At the r2SCAN+rVV10, harmonic level, orthorhombic BaAg₄Te₃ (space group Cmcm) (element: Te) shows a ratio of upper to lower edge energy of the lowest-energy phonon gap with the r2SCAN meta-GGA (taken as 1 if gapless) of 1, a zero-point energy (r2SCAN) of 15.0 meV atom⁻¹, a vib. entropy (298 K, r2SCAN) of 420.0 J/(mol K), a centroid of the Te-projected phonon DOS calculated with r2SCAN of 97 1/cm and a Te-sublattice mean force constant at the r2SCAN level of 85 N/m.
In experiments on NbN (phase not stated), the standard entropy is 8.25 cal/(mol K) (298 K). According to r2SCAN, harmonic, hexagonal niobium(III) nitride (NbN) (space group P-62m) has a ratio of upper to lower edge energy of the lowest-energy phonon gap with the r2SCAN meta-GGA (taken as 1 if gapless) of 1.56, a zero-point energy (r2SCAN) of 77.4 meV atom⁻¹, a vib. entropy (298 K, r2SCAN) of 30.0 J/(mol K) and a r2SCAN harmonic volumetric specific heat at 298 K of 2.562 MJ/(m³·K).
At the r2SCAN, harmonic level, orthorhombic MnFeNi₂B₄ (space group Pmm2) shows a ratio of upper to lower edge energy of the lowest-energy phonon gap with the r2SCAN meta-GGA (taken as 1 if gapless) of 1.24, a zero-point energy (r2SCAN) of 75.3 meV atom⁻¹, a vib. entropy (298 K, r2SCAN) of 124.0 J/(mol K) and a r2SCAN harmonic volumetric specific heat at 298 K of 3.72 MJ/(m³·K).
According to r2SCAN, harmonic, tetragonal Cu₂GaAlS₄ (space group I-4) has a ratio of upper to lower edge energy of the lowest-energy phonon gap with the r2SCAN meta-GGA (taken as 1 if gapless) of 1.16, a zero-point energy (r2SCAN) of 43.7 meV atom⁻¹ and a vib. entropy (298 K, r2SCAN) of 223.2 J/(mol K).
At the r2SCAN, harmonic level, orthorhombic Sr₃TeO₄Br₂ (space group Amm2) shows a ratio of upper to lower edge energy of the lowest-energy phonon gap with the r2SCAN meta-GGA (taken as 1 if gapless) of 1.04, a zero-point energy (r2SCAN) of 44.4 meV atom⁻¹ and a vib. entropy (298 K, r2SCAN) of 310 J/(mol K).
At the r2SCAN, harmonic level, orthorhombic Zr₃BiO (space group Cmcm) shows a ratio of upper to lower edge energy of the lowest-energy phonon gap with the r2SCAN meta-GGA (taken as 1 if gapless) of 1.45, a zero-point energy (r2SCAN) of 31.6 meV atom⁻¹ and a vib. entropy (298 K, r2SCAN) of 173.5 J/(mol K).
According to r2SCAN, harmonic, B2 FeCo (space group Pm-3m) has a ratio of upper to lower edge energy of the lowest-energy phonon gap with the r2SCAN meta-GGA (taken as 1 if gapless) of 1, a zero-point energy (r2SCAN) of 43.6 meV atom⁻¹ and a vib. entropy (298 K, r2SCAN) of 48.0 J/(mol K).
At the r2SCAN, harmonic level, triclinic Mg₄TiN₄ (space group P-1) shows a ratio of upper to lower edge energy of the lowest-energy phonon gap with the r2SCAN meta-GGA (taken as 1 if gapless) of 1, a zero-point energy (r2SCAN) of 74.7 meV atom⁻¹ and a vib. entropy (298 K, r2SCAN) of 134.1 J/(mol K).
According to r2SCAN, harmonic, tetragonal TaAu₄ (space group I4/mmm) has a ratio of upper to lower edge energy of the lowest-energy phonon gap with the r2SCAN meta-GGA (taken as 1 if gapless) of 1, a zero-point energy (r2SCAN) of 18.0 meV atom⁻¹ and a vib. entropy (298 K, r2SCAN) of 230.0 J/(mol K).
According to r2SCAN, harmonic, orthorhombic NiZn₂ (space group Cmcm) has a ratio of upper to lower edge energy of the lowest-energy phonon gap with the r2SCAN meta-GGA (taken as 1 if gapless) of 1, a zero-point energy (r2SCAN) of 30.2 meV atom⁻¹ and a vib. entropy (298 K, r2SCAN) of 99.6 J/(mol K).
According to r2SCAN, harmonic, MgHg3Te4 (space group P-43m) has a ratio of upper to lower edge energy of the lowest-energy phonon gap with the r2SCAN meta-GGA (taken as 1 if gapless) of 1.08, a zero-point energy (r2SCAN) of 18.6 meV atom⁻¹ and a vib. entropy (298 K, r2SCAN) of 403.2 J/(mol K).
At the r2SCAN, harmonic level, tetragonal La₅Al₁₂ (space group I-4m2) shows a ratio of upper to lower edge energy of the lowest-energy phonon gap with the r2SCAN meta-GGA (taken as 1 if gapless) of 1, a zero-point energy (r2SCAN) of 35.8 meV atom⁻¹ and a vib. entropy (298 K, r2SCAN) of 536 J/(mol K).
According to r2SCAN, harmonic, rhombohedral Li₃BiS₃ (space group R-3) has a ratio of upper to lower edge energy of the lowest-energy phonon gap with the r2SCAN meta-GGA (taken as 1 if gapless) of 1, a zero-point energy (r2SCAN) of 42.5 meV atom⁻¹ and a vib. entropy (298 K, r2SCAN) of 194.6 J/(mol K).
In the lab, BaO (Fm-3m) shows a standard entropy of 70.42 J/(mol K) (298 K). At the r2SCAN, harmonic level, NaCl-type baria (BaO) shows a ratio of upper to lower edge energy of the lowest-energy phonon gap with the r2SCAN meta-GGA (taken as 1 if gapless) of 1, a zero-point energy (r2SCAN) of 29.5 meV atom⁻¹ and a vib. entropy (298 K, r2SCAN) of 72.6 J/(mol K).
As measured, NaCl (Fm-3m) has a standard entropy of 72.13 J/(mol K) (298.15 K). According to r2SCAN, harmonic, hexagonal common salt (NaCl) (space group P6₃/mmc) has a ratio of upper to lower edge energy of the lowest-energy phonon gap with the r2SCAN meta-GGA (taken as 1 if gapless) of 1, a zero-point energy (r2SCAN) of 27.4 meV atom⁻¹ and a vib. entropy (298 K, r2SCAN) of 72.8 J/(mol K).
According to r2SCAN+rVV10, harmonic, monoclinic B₃₇N₃₅ (space group Pm) has a ratio of upper to lower edge energy of the lowest-energy phonon gap with the r2SCAN meta-GGA (taken as 1 if gapless) of 1, a zero-point energy (r2SCAN) of 154.5 meV atom⁻¹ and a vib. entropy (298 K, r2SCAN) of 533 J/(mol K).